## zinc-blende mercury selenide, r2SCAN+rVV10 optimized structure
HSE06 with spin-orbit coupling results
theoretical band gap: 0.00 eV
measured: band gap = 0.0 eV (zero-gap material)

## LiZn2GaSe4 (I-42m)
hybrid DFT (HSE06) results
theoretical least direct gap: 2.75 eV
theoretical band gap with spin-orbit coupling: 2.62 eV
theoretical least direct gap with spin-orbit coupling: 2.62 eV